crystal	space group	functional	result
Cs2 Na1 S4 Ta1	Fddd	DFT-PBEsol	conventional cell volume 2213 Å³; number of atoms in the cell 64
Mo4 O19 Sr7	C2/m	HSEsol	unit cell volume 762.6 Å³; number of formula units Z 2; volume per atom 12.71 Å³
Cl2 O5 Sr3 W1	Cmcm	DFT-r2SCAN	cell volume (44 atoms) 814.0 Å³
Hf3In	Pm-3n	LAK	unit cell volume 181.8 Å³; number of formula units Z 2
Al1 N4 Sc1 Y2	R3m	MACE-MPA-0 (machine-learned potential)	unit cell volume (hexagonal axes) 297.0 Å³; number of formula units Z 3; volume per atom 12.38 Å³
Cd2 Hg2 Te5 Zn1	R3m	Stillinger-Weber (force field)	cell volume V (hexagonal axes) 978.6 Å³; number of formula units Z 3; volume per atom 32.62 Å³
Br1 H2 Rb1 S1	Pmma	r²SCAN+rVV10	unit cell volume (10 atoms) 266.9 Å³
half-Heusler LaPtBi	F-43m	DFT-PBEsol	volume of the conventional unit cell 323.7 Å³; number of formula units Z 4; volume per atom 26.98 Å³
Ge1 Hg2 Te4	C2	DFT-PBEsol	unit-cell volume 444.2 Å³; number of atoms in the cell 14
As2 Co1 Ir1 Zr2	Pm	DFT-r2SCAN	volume of the unit cell 426.0 Å³; number of atoms in the cell 24; volume per atom 17.75 Å³
Cu3 Sn1	P6_3/mmc	DFT-r2SCAN	unit cell volume 112.6 Å³; number of formula units Z 2
S5 Te1 Zn6	C2	PET-OMat-S+D3(BJ) (machine-learned potential)	cell volume V (Z = 2) 498.0 Å³; volume per atom 20.75 Å³
Cu4 Mn1 Te4	I-42m	DFT-r2SCAN	unit-cell volume 419.8 Å³; number of formula units Z 2; volume per atom 23.32 Å³
NaCl-type MgSe	-	PBE+D3(BJ)	cell volume (8 atoms) 164.3 Å³
Cd1 Hg1 Se2	P-4m2	DFT (LDA)	unit cell volume 110.0 Å³; number of atoms in the cell 4
As5 In6 P1	Pm	GFN1-xTB (tight binding)	unit cell volume (Z = 1) 333.8 Å³; volume per atom 27.82 Å³
Heusler MnNi2Al	-	HISS	unit-cell volume (Z = 4) 199.3 Å³
Sr4GeS5	I4/m	PET-MAD-S 1.6 (machine-learned potential)	unit cell volume 526.3 Å³; number of atoms in the cell 20; volume per atom 26.31 Å³
Ba1 O9 Te4	C2/c	DFT-PBEsol	volume of the conventional unit cell 1870 Å³; number of formula units Z 8
Ca1 Sn2	P-3m1	SOGGA	cell volume V (Z = 1) 87.04 Å³; volume per atom 29.01 Å³
C1 Ge4 Sn3	P3m1	DFT-r2SCAN	unit cell volume (8 atoms) 192.0 Å³
KVI4	P-1	r²SCAN+U+rVV10	unit cell volume (Z = 1) 227.8 Å³
Hg2 Se1 Te1	Pmn2_1	DFT-r2SCAN	cell volume V 260.1 Å³; number of formula units Z 2; volume per atom 32.51 Å³
Al1 Fe1 Se4 Sr1	P4/nbm	MACE-MPA-0 (machine-learned potential)	volume of the conventional unit cell 380.6 Å³; number of atoms in the cell 14